Simulation summary

[r2SCAN] Zn3HgS3Se (Amm2): unit-cell volume = 349.6 Å³, number of formula units Z = 2
[r²SCAN+rVV10] Cs3SbO4 (Pnma): volume of the conventional unit cell (Z = 4) = 793.3 Å³
[HSE06] PbRuTeO6 (P312): unit-cell volume = 128.5 Å³, number of atoms in the cell = 9
[optPBE-vdW] Cu2SnGeAs4 (I-4): volume of the conventional unit cell = 381.3 Å³, number of formula units Z = 2